According to r²SCAN, YCuP$_2$S$_6$ (P2$_1$, #4) has a net moment of 0.00 μB/formula unit.
According to HSE06+D3, WTe$_2$ (P6$_3$/mmc, #194) has a net moment of 0.00 μB/formula unit.
At the r²SCAN level, TlCuTiTe$_3$ (P2$_1$/m, #11) shows a net moment of 0.00 μB/formula unit.
At the r²SCAN level, Ca$_2$MgCd$_3$ (P6$_3$/mmc, #194) shows a net moment of 0.00 μB/formula unit.
At the r²SCAN level, NpBPO (Pmc21) shows a net moment of 0.00 μB/formula unit.
According to r²SCAN+rVV10, MgIrRuFeC (Pmmm) (remark: not the ground state) has a net moment of 3.19 μB/formula unit.
At the r²SCAN level, Ba7BiRu16O48 (P31m) (remark: the magnetic order is undecided) shows a net moment of 1.00 μB/formula unit.
At the OFR2 level, Hf$_3$V$_2$O$_{10}$ (R-3m, #166) (remark: another spin order may be lower) shows a net moment of 2.00 μB/formula unit.
According to BLYP, VNbO$_4$ (Pmma, #51) (remark: another spin order may be lower) has a net moment of 1.61 μB/formula unit.
According to r²SCAN+rVV10, Tl$_2$ZnSnTe$_4$ (I-42m, #121) has a net moment of 0.00 μB/formula unit.
According to HSE, Na$_2$CuAlAs$_2$ (Pmc2$_1$, #26) has a net moment of 0.00 μB/formula unit.
At the r²SCAN level, UVMoO$_6$ (Cm, #8) (remark: another spin order may be lower) shows a net moment of 5.00 μB/formula unit.
According to r²SCAN+U, MgTi$_2$O$_2$(PO$_4$)$_2$ (P2$_1$/c, #14) has a net moment of 0.00 μB/formula unit.
At the r²SCAN level, Li$_2$CdSnGe (Imma, #74) shows a net moment of 0.00 μB/formula unit.
At the r²SCANh level, Mg2ZnN2 (P21/m) shows a net moment of 0.00 μB/formula unit.
At the r²SCAN level, cubic perovskite SrHfS$_3$ shows a net moment of 0.00 μB/formula unit.
According to r²SCAN, B$_5$CN$_4$ (I-4m2, #119) has a net moment of 0.00 μB/formula unit.
At the GGA-PBEsol level, Cr$_4$SiB$_4$ (Immm, #71) shows a net moment of 0.00 μB/formula unit.
According to GGA-PBEsol, FeNiTi$_2$O$_6$ (R3, #146) (remark: another spin order may be lower) has a net moment of 6.0 μB/formula unit.
At the GGA-PBE level, NiO (F-43m, #216) (remark: another spin order may be lower) shows a net moment of 1.69 μB/formula unit.
According to r²SCAN, PtIrO4 (P2/m) has a net moment of 0.00 μB/formula unit.
According to GGA-PBEsol, Ta$_2$Ti$_2$CN$_3$ (Pm, #6) has a net moment of 0.46 μB/formula unit.
At the r²SCAN level, YZn$_2$AuO$_4$ (P-3m1, #164) shows a net moment of 0.00 μB/formula unit.
At the BEEF-vdW level, Ti$_4$MoCu$_3$ (P4/mmm, #123) (remark: other calculations of this phase find no net moment) shows a net moment of 1.93 μB/formula unit.
At the PBEsol+SOC level, BaCoSe$_2$O$_8$ (C2/m, #12) (remark: another spin order may be lower) shows a net moment of 3.00 μB/formula unit.
At the r²SCAN level, BaYMn$_2$O$_6$ (C2/m, #12) shows a net moment of 7.0 μB/formula unit.
According to r²SCAN, La$_2$SnO$_2$S$_2$ (R-3m, #166) has a net moment of 0.00 μB/formula unit.
At the r²SCAN+rVV10 level, PdTeI$_2$ (P2$_1$/m, #11) shows a net moment of 0.00 μB/formula unit.
According to r²SCAN+rVV10, MgAl$_2$S$_4$ (Fd-3m, #227) has a net moment of 0.00 μB/formula unit.
According to GGA-PBEsol, AuCu3-type PrSn$_3$ (remark: 4f moments left out) has a net moment of 0.00 μB/formula unit.
According to GGA-PBE, Heusler-type Mn$_3$Si (remark: doubtful) has a net moment of 1.07 μB/formula unit.
At the r²SCAN level, Cu6Zn7Al4Se16 (I-43m) shows a net moment of 0.00 μB/formula unit.